C15H17NO2S (space group P21) was studied in r2SCAN+rVV10, where its energy above hull (E_hull) equals 168 meV/atom, its cohesive energy E_c equals 4.84 eV per atom and its ρ_calc equals 1.40 g/cm^3.
Ag2W2O7 (silver ditungstate) (space group P-1) was studied in HSE06, where its net magnetic moment μ equals 0.00 μB per atom.